Compound & Symmetry & Functional & Result \\
\hline
Hf$_{2}$Ti$_{3}$Si$_{4}$ & P2$_{1}$/c, No. 14 & DFT (r2SCAN) & conventional cell volume (18 atoms) 286.2 Å³; volume per atom 15.90 Å³ \\
Zn$_{2}$BeSe$_{2}$Br$_{2}$ & P$\bar{4}$m2, No. 115 & hybrid DFT (HSE06) & conventional cell volume 236.6 Å³; number of atoms in the cell 7 \\
Li$_{4}$O(OH)$_{2}$ & I4/mmm, No. 139 & DFT (r2SCAN) & conventional cell volume (Z = 2) 150.3 Å³ \\
Hg$_{2}$Zn$_{3}$STe$_{4}$ & R3m, No. 160 & HISS & conventional cell volume (hexagonal axes) 870.2 Å³; number of formula units Z 3 \\
Ba2SmInSe5 & Cmc21 & BEEF-vdW & conventional cell volume (36 atoms) 1146 Å³ \\
In$_{2}$HfGeTe$_{6}$ & P3, No. 143 & r²SCAN+rVV10 & conventional cell volume (Z = 6) 1944 Å³ \\
Te$_{4}$S$_{5}$ & C2, No. 5 & r²SCAN+rVV10 & conventional cell volume (Z = 2) 505.3 Å³; volume per atom 28.07 Å³ \\
Li$_{8}$HfO$_{6}$ & R$\bar{3}$, No. 148 & SevenNet-0 (machine-learned potential) & conventional cell volume (hexagonal axes, Z = 3) 408.9 Å³ \\
In$_{2}$STe$_{2}$ & Cm, No. 8 & DFT (r2SCAN) & conventional cell volume (10 atoms) 340.5 Å³; volume per atom 34.05 Å³ \\
Na$_{2}$InGaS$_{4}$ & Amm2, No. 38 & hybrid DFT (HSE06) & conventional cell volume 398.6 Å³; number of formula units Z 2 \\
Ga$_{4}$AlNSb$_{4}$ & R3m, No. 160 & DFT (r2SCAN) & conventional cell volume (hexagonal axes) 766.5 Å³; number of formula units Z 3; volume per atom 25.55 Å³ \\
Zr$_{4}$CuAu$_{3}$In$_{4}$ & P$\bar{4}$3m, No. 215 & DFT (r2SCAN) & conventional cell volume 263.3 Å³; number of atoms in the cell 12; volume per atom 21.94 Å³ \\
WTiV$_{2}$O$_{8}$ & P2/m, No. 10 & MACE-MPA-0 (machine-learned potential) & conventional cell volume 133.5 Å³; number of formula units Z 1 \\
RuIr & P4/mmm, No. 123 & DFT-PBEsol & conventional cell volume 27.40 Å³; number of formula units Z 1 \\
ScGaO$_{3}$ & R32, No. 155 & SevenNet-l3i5 (machine-learned potential) & conventional cell volume (hexagonal axes, 30 atoms) 330.5 Å³; volume per atom 11.02 Å³ \\
La4AsSe7 & P-4m2 & SevenNet-0 (machine-learned potential) & conventional cell volume (Z = 1) 309.5 Å³; volume per atom 25.79 Å³ \\
Rh$_{2}$Cu$_{3}$ & R$\bar{3}$m, No. 166 & PET-MAD-S 1.6 (machine-learned potential) & conventional cell volume (hexagonal axes) 189.7 Å³; number of atoms in the cell 15; volume per atom 12.64 Å³ \\
Ba3CaTe4 & P4/mmm & DFT-PBEsol & conventional cell volume 315.8 Å³; number of formula units Z 1; volume per atom 39.47 Å³ \\
Mg2Bi2S4IBr & Cm & vdW-DF-cx & conventional cell volume 483.7 Å³; number of formula units Z 2; volume per atom 24.18 Å³ \\
CrTaSe$_{4}$ & Cmmm, No. 65 & SevenNet-l3i5 (machine-learned potential) & conventional cell volume (12 atoms) 276.6 Å³; volume per atom 23.05 Å³ \\
P$_{2}$Te$_{4}$O$_{13}$ & P2$_{1}$/c, No. 14 & r²SCAN+rVV10 & conventional cell volume 1038 Å³; number of atoms in the cell 76 \\
CrTiZrN$_{3}$ & Imm2, No. 44 & DFT-PBE & conventional cell volume (12 atoms) 123.7 Å³ \\
SrCoSi$_{6}$ & P4/mmm, No. 123 & vdW-DF2 & conventional cell volume 144.0 Å³; number of formula units Z 1; volume per atom 18.00 Å³ \\
ZrTiMn2Co2 & P-4m2 & MACE-MPA-0 (machine-learned potential) & conventional cell volume 160.1 Å³; number of atoms in the cell 12; volume per atom 13.34 Å³ \\
VIBr$_{3}$ & Pmn2$_{1}$, No. 31 & r²SCAN+U+rVV10 & conventional cell volume (10 atoms) 355.6 Å³ \\
Ga3AsSb2 & Cm & PET-MAD-S 1.6 (machine-learned potential) & conventional cell volume (12 atoms) 262.6 Å³ \\
Tm$_{4}$S$_{3}$ & R$\bar{3}$m, No. 166 & DFT-PBEsol & conventional cell volume (hexagonal axes, 21 atoms) 441.4 Å³ \\
LuScHf2Ge8 & Cm & DFT-PBEsol & conventional cell volume (24 atoms) 429.7 Å³ \\
Mg$_{2}$Zr$_{5}$C$_{4}$N$_{2}$ & R$\bar{3}$m, No. 166 & DFT (r2SCAN) & conventional cell volume (hexagonal axes) 526.5 Å³; number of atoms in the cell 39 \\
Li$_{3}$Mn$_{2}$NiP$_{3}$ & P4/nmm, No. 129 & DFT (r2SCAN) & conventional cell volume (18 atoms) 274.1 Å³; volume per atom 15.23 Å³ \\
MoGa$_{2}$Al & I4/mmm, No. 139 & DFT-PBEsol & conventional cell volume (8 atoms) 117.3 Å³ \\
Ge$_{2}$Sn$_{3}$SiN$_{8}$ & Pm, No. 6 & PET-MAD-S 1.6 (machine-learned potential) & conventional cell volume 197.6 Å³; number of atoms in the cell 14; volume per atom 14.12 Å³ \\